Simulation summary

Formula & Symmetry & Case & Method & Result & experiment \\
\hline
GeInTi₃ & Pm3̄m, #221 & - & PET-OMAD-S (machine-learned potential) & lowest optical phonon frequency at Γ (imaginary shown as negative) -91.35 1/cm & - \\
antifluorite dilithium oxide & - & - & DFT-LDA & lowest optical phonon frequency at Γ (imaginary shown as negative) 477.6 1/cm & - \\
NNbTa & P4/nmm, #129 & - & GGA-PBEsol & lowest optical phonon frequency at Γ (imaginary shown as negative) 99.98 1/cm; e-ph resistivity at room temperature (I ∥ ab) 19.48 micro-ohm cm; 300 K lattice-scattering resistivity along c 77.03 micro-ohm cm; λep 0.621; average distance an electron travels between collisions at room temperature 3.993 nm & - \\
gray tin (elemental tin) & - & [111] axis strained uniaxially by -2% & PET-OMat-S (machine-learned potential) & lowest optical phonon frequency at Γ (imaginary shown as negative) 179.3 1/cm & - \\
layered LiCoO2 & R-3m & - & GGA-PBEsol & lowest optical phonon frequency at Γ (imaginary shown as negative) 247.1 1/cm & - \\
LiPt₅ & P6/mmm, #191 & - & r2SCAN meta-GGA & lowest optical phonon frequency at Γ (imaginary shown as negative) -79.10 1/cm & - \\
fluorite zirconium(IV) oxide & - & P = 12 GPa & GGA-PBE & lowest optical phonon frequency at Γ (imaginary shown as negative) 267.9 1/cm & - \\
ScGaN2 & R-3m & at 8 GPa & GGA-PBEsol & lowest optical phonon frequency at Γ (imaginary shown as negative) 153.1 1/cm; κl,avg (300 K) 15.41 W/m-K; κ_lat ⊥ c at room temperature 16.54 W/m-K; c-axis phonon thermal conductivity κph at room temperature 13.14 W/m-K; average κL at room temperature (isotopically pure) 15.54 W/m-K & - \\
rutile hafnium(IV) oxide & P4₂/mnm, #136 & +1.6% isotropic strain within the (001) plane & GGA-PBEsol & lowest optical phonon frequency at Γ (imaginary shown as negative) 97.24 1/cm; average high-frequency dielectric constant 4.703; mean long-wavelength refractive index 2.169; extraordinary minus ordinary refractive index 0.132 & unstrained HfO2 (phase not stated): electronic permittivity 4 (from refractive index squared), refractive index 1.95 (infrared) \\
CdPbSe₂ & P4̄m2, #115 & - & PET-OMAD-S (machine-learned potential) & lowest optical phonon frequency at Γ (imaginary shown as negative) 33.59 1/cm & - \\
Mg2SSe & P-4m2 & - & GGA-PBEsol & lowest optical phonon frequency at Γ (imaginary shown as negative) 96.65 1/cm; κl,avg (300 K) 15.59 W/m-K; κ_lat ⊥ c at room temperature 16.80 W/m-K; c-axis phonon thermal conductivity κph at room temperature 13.17 W/m-K; average κL at room temperature (isotopically pure) 16.52 W/m-K & - \\
CaPb₃ & Pm3̄m, #221 & same cell size and shape as LaPb₃ & GGA-PBE & lowest optical phonon frequency at Γ (imaginary shown as negative) 32.73 1/cm & - \\